Calculated properties

| formula | symmetry | case | functional | remark | result |
|---|---|---|---|---|---|
| C$_{30}$H$_{20}$Cd$_3$N$_{14}$S$_{12}$ | P-1, triclinic | - | r²SCAN+rVV10 | - | stiffness matrix element C$_{45}$ 1.0 GPa; stiffness matrix element C$_{46}$ 0.2 GPa; stiffness matrix element C$_{56}$ 0.4 GPa |
| ZnC$_8$O$_4$F$_4$·4H$_2$O | P-1, triclinic | hole transport | HSE06 with spin–orbit coupling | The holes are so heavy that they may hop rather than move in bands, which the calculation assumes | Seebeck coefficient at 600 K and a carrier concentration of 1e+18 cm⁻³ 766 μV K⁻¹; Seebeck coefficient at 600 K and a carrier concentration of 1e+19 cm⁻³ 568 μV K⁻¹; Seebeck coefficient at 600 K and a carrier concentration of 1e+20 cm⁻³ 368 μV K⁻¹; Seebeck coefficient at 600 K and a carrier concentration of 1e+21 cm⁻³ 160 μV K⁻¹ |
| TaTi | P4/nmm, tetragonal | (100)-plane biaxial strain: -3% | EAM (force field) | - | atomic volume 18 A^3/atom |
| Ag2MnGaSe4 | Ama2 | - | PBEsol | - | atomic volume 24 A^3/atom |
| Pd$_5$Pt$_2$Ga$_3$ | C2/m, monoclinic | - | r2SCAN | - | stiffness matrix element C$_{46}$ -5.4 GPa |
| AcSF | P4/nmm, tetragonal | S on the F site (SF) | DD-RSH-CAM | further charges may be stable | transition level (3+/1+) above E$_v$ 0.64 eV; transition level (3+/1+) below E$_c$ 2.93 eV; transition level (1+/1−) above E$_v$ 1.68 eV; transition level (1+/1−) below E$_c$ 1.90 eV |
| TiTa2 | P-3m1 | - | r²SCAN+rVV10 | - | rigidity modulus 53 GPa; elastic modulus (E) 145 GPa |
| Mn5CuGe2 | Amm2 | -1% uniaxial strain along [010] | PBEsol+DMFT | - | calculated bandgap energy 0.0 eV |
| beta-Ca$_3$Al$_2$N$_4$ | - | Mn dopant on an Al site (MnAl) | r²SCAN with HSE06 band edges | - | photoluminescence linewidth at 300 K for recombination of a conduction-band electron with the defect in charge state +1 0.59 eV |
| VCrZn$_4$ | F-43m, cubic | - | r2SCAN | - | mean Bader charge on vanadium atoms 0.80 e; mean Bader charge on chromium atoms 0.49 e; mean Bader charge on zinc atoms -0.32 e |
| fergusonite LuNbO4 | C2/c | Au substituting for Nb, 1 in 4 | rev-vdW-DF2 | doubtful: it includes the strain energy of another functional's geometry | substitution energy 11.6 eV |
| Zr2GeC MAX phase | P63/mmc | +0.75% biaxial strain in the (0001) plane | MS2 | - | average DOS within approximately ±0.2 eV of the Fermi level 0.366 states/eV per atom |